Task: estimate the DFT (r2SCAN) result for CaPd2 in P6_3/mmc.
Answer: volume-normalised absorption cross-section of a small spherical particle in water over 400–700 nm 18 μm²/μm³ and volume-normalised absorption cross-section of a small spherical particle in water over 700–1350 nm 5.1 μm²/μm³

Q: What does DFT (r2SCAN) give for Zr4SnSiC2 in P-6m2?
A: The volume-normalised absorption cross-section of a small spherical particle in water over 400–700 nm is 14 μm²/μm³ and the volume-normalised absorption cross-section of a small spherical particle in water over 700–1350 nm is 6.5 μm²/μm³.

Task: estimate the DFT (r2SCAN) result for ZnIn2Ga8 in P4/mmm.
Answer: volume-normalised absorption cross-section of a small spherical particle in water over 400–700 nm 4.5 μm²/μm³ and volume-normalised absorption cross-section of a small spherical particle in water over 700–1350 nm 1.1 μm²/μm³

Task: estimate the DFT (r2SCAN) result for RhInGa in Pnma.
Answer: volume-normalised absorption cross-section of a small spherical particle in water over 400–700 nm 14 μm²/μm³ and volume-normalised absorption cross-section of a small spherical particle in water over 700–1350 nm 6.3 μm²/μm³

Task: estimate the DFT (r2SCAN) result for V2Ni9Cu in P4/mmm.
Answer: volume-normalised absorption cross-section of a small spherical particle in water over 400–700 nm 8.9 μm²/μm³ and volume-normalised absorption cross-section of a small spherical particle in water over 700–1350 nm 2.3 μm²/μm³

Q: What does DFT (r2SCAN) give for Ag2GaS3 in Imm2?
A: The volume-normalised absorption cross-section of a small spherical particle in water over 400–700 nm is 4.0 μm²/μm³ and the volume-normalised absorption cross-section of a small spherical particle in water over 700–1350 nm is 21 μm²/μm³.

Task: estimate the DFT (r2SCAN) result for ScPdGa2 in Cmcm.
Answer: volume-normalised absorption cross-section of a small spherical particle in water over 400–700 nm 16 μm²/μm³ and volume-normalised absorption cross-section of a small spherical particle in water over 700–1350 nm 5.6 μm²/μm³

Q: What does DFT (r2SCAN) give for ScCuAu4Al2 in R-3m?
A: The volume-normalised absorption cross-section of a small spherical particle in water over 400–700 nm is 21 μm²/μm³ and the volume-normalised absorption cross-section of a small spherical particle in water over 700–1350 nm is 3.1 μm²/μm³.

Q: What does DFT (r2SCAN) give for Cu2Au4Al in I4/mmm?
A: The volume-normalised absorption cross-section of a small spherical particle in water over 400–700 nm is 25 μm²/μm³ and the volume-normalised absorption cross-section of a small spherical particle in water over 700–1350 nm is 2.7 μm²/μm³.

Task: estimate the DFT (r2SCAN) result for YPd12B4 in Im-3.
Answer: volume-normalised absorption cross-section of a small spherical particle in water over 400–700 nm 18 μm²/μm³ and volume-normalised absorption cross-section of a small spherical particle in water over 700–1350 nm 5.3 μm²/μm³

Q: What does DFT (r2SCAN) give for LaRuRhGa2 in I-4m2?
A: The volume-normalised absorption cross-section of a small spherical particle in water over 400–700 nm is 18 μm²/μm³ and the volume-normalised absorption cross-section of a small spherical particle in water over 700–1350 nm is 4.6 μm²/μm³.

Task: estimate the DFT (r2SCAN) result for LaMg4Sn2 in P4_2/mnm.
Answer: volume-normalised absorption cross-section of a small spherical particle in water over 400–700 nm 15 μm²/μm³ and volume-normalised absorption cross-section of a small spherical particle in water over 700–1350 nm 5.3 μm²/μm³

Q: What does DFT (r2SCAN) give for Ir5CuGa6 in P2/m?
A: The volume-normalised absorption cross-section of a small spherical particle in water over 400–700 nm is 16 μm²/μm³ and the volume-normalised absorption cross-section of a small spherical particle in water over 700–1350 nm is 5.0 μm²/μm³.

Q: What does DFT (r2SCAN) give for BaMg5 in F-43m?
A: The volume-normalised absorption cross-section of a small spherical particle in water over 400–700 nm is 15 μm²/μm³ and the volume-normalised absorption cross-section of a small spherical particle in water over 700–1350 nm is 2.9 μm²/μm³.

Task: estimate the DFT (r2SCAN) result for HfNi9Si2 in P4/mmm.
Answer: volume-normalised absorption cross-section of a small spherical particle in water over 400–700 nm 15 μm²/μm³ and volume-normalised absorption cross-section of a small spherical particle in water over 700–1350 nm 2.7 μm²/μm³

Q: What does DFT (r2SCAN) give for Sc6Au5Zn in Cmmm?
A: The volume-normalised absorption cross-section of a small spherical particle in water over 400–700 nm is 24 μm²/μm³ and the volume-normalised absorption cross-section of a small spherical particle in water over 700–1350 nm is 9.2 μm²/μm³.

Task: estimate the DFT (r2SCAN) result for ZnGaSn in F-43m.
Answer: volume-normalised absorption cross-section of a small spherical particle in water over 400–700 nm 9.9 μm²/μm³ and volume-normalised absorption cross-section of a small spherical particle in water over 700–1350 nm 1.3 μm²/μm³

Task: estimate the DFT (r2SCAN) result for Ti10Al3Sb3 in P-62m.
Answer: volume-normalised absorption cross-section of a small spherical particle in water over 400–700 nm 18 μm²/μm³ and volume-normalised absorption cross-section of a small spherical particle in water over 700–1350 nm 4.5 μm²/μm³

Q: What does DFT (r2SCAN) give for Mg3Ag2Au2 in C2/m?
A: The volume-normalised absorption cross-section of a small spherical particle in water over 400–700 nm is 15 μm²/μm³ and the volume-normalised absorption cross-section of a small spherical particle in water over 700–1350 nm is 1.8 μm²/μm³.

Q: What does DFT (r2SCAN) give for Cu3Au in P6_3/mmc?
A: The volume-normalised absorption cross-section of a small spherical particle in water over 400–700 nm is 23 μm²/μm³ and the volume-normalised absorption cross-section of a small spherical particle in water over 700–1350 nm is 3.1 μm²/μm³.

Q: What does DFT (r2SCAN) give for CaMnN3 in Cmcm?
A: The volume-normalised absorption cross-section of a small spherical particle in water over 400–700 nm is 22 μm²/μm³ and the volume-normalised absorption cross-section of a small spherical particle in water over 700–1350 nm is 7.0 μm²/μm³.

Task: estimate the DFT (r2SCAN) result for Nb3Ru2Au in P4/mmm.
Answer: volume-normalised absorption cross-section of a small spherical particle in water over 400–700 nm 9.5 μm²/μm³ and volume-normalised absorption cross-section of a small spherical particle in water over 700–1350 nm 3.5 μm²/μm³

Task: estimate the r2SCAN+rVV10 result for LaPtSb in P6_3/mmc.
Answer: volume-normalised absorption cross-section of a small spherical particle in water over 400–700 nm 14 μm²/μm³ and volume-normalised absorption cross-section of a small spherical particle in water over 700–1350 nm 3.7 μm²/μm³

Q: What does DFT (r2SCAN) give for La3RhIn3Ge2 in P-62m?
A: The volume-normalised absorption cross-section of a small spherical particle in water over 400–700 nm is 11 μm²/μm³ and the volume-normalised absorption cross-section of a small spherical particle in water over 700–1350 nm is 3.4 μm²/μm³.

Task: estimate the r2SCAN+rVV10 result for Nb2WSe6 in C2/m.
Answer: volume-normalised absorption cross-section of a small spherical particle in water over 400–700 nm 12 μm²/μm³ and volume-normalised absorption cross-section of a small spherical particle in water over 700–1350 nm 5.3 μm²/μm³

Task: estimate the DFT (r2SCAN) result for Y2PdAu in P4/mmm.
Answer: volume-normalised absorption cross-section of a small spherical particle in water over 400–700 nm 35 μm²/μm³ and volume-normalised absorption cross-section of a small spherical particle in water over 700–1350 nm 6.0 μm²/μm³

Q: What does DFT (r2SCAN) give for La2Pd3Ga2 in Cmcm?
A: The volume-normalised absorption cross-section of a small spherical particle in water over 400–700 nm is 17 μm²/μm³ and the volume-normalised absorption cross-section of a small spherical particle in water over 700–1350 nm is 5.8 μm²/μm³.

Q: What does DFT (r2SCAN) give for Nb3Fe2 in P4/mmm?
A: The volume-normalised absorption cross-section of a small spherical particle in water over 400–700 nm is 12 μm²/μm³ and the volume-normalised absorption cross-section of a small spherical particle in water over 700–1350 nm is 4.1 μm²/μm³.

Task: estimate the DFT (r2SCAN) result for Sc2Pd9Pt in P4/mmm.
Answer: volume-normalised absorption cross-section of a small spherical particle in water over 400–700 nm 12 μm²/μm³ and volume-normalised absorption cross-section of a small spherical particle in water over 700–1350 nm 5.0 μm²/μm³

Task: estimate the DFT (r2SCAN) result for LaNiCuAs2 in I-4m2.
Answer: volume-normalised absorption cross-section of a small spherical particle in water over 400–700 nm 19 μm²/μm³ and volume-normalised absorption cross-section of a small spherical particle in water over 700–1350 nm 7.4 μm²/μm³

Q: What does DFT (r2SCAN) give for ZrVB4 in P6/mmm?
A: The volume-normalised absorption cross-section of a small spherical particle in water over 400–700 nm is 17 μm²/μm³ and the volume-normalised absorption cross-section of a small spherical particle in water over 700–1350 nm is 4.9 μm²/μm³.

Task: estimate the DFT (r2SCAN) result for Ca3Ag2Ga9 in Immm.
Answer: volume-normalised absorption cross-section of a small spherical particle in water over 400–700 nm 11 μm²/μm³ and volume-normalised absorption cross-section of a small spherical particle in water over 700–1350 nm 4.1 μm²/μm³